Computed values

- ordered W0.5Mo0.5S2 (space group Cmm2): HSE06 + spin-orbit coupling intrinsic thermopower at 900 K -60 μV K⁻¹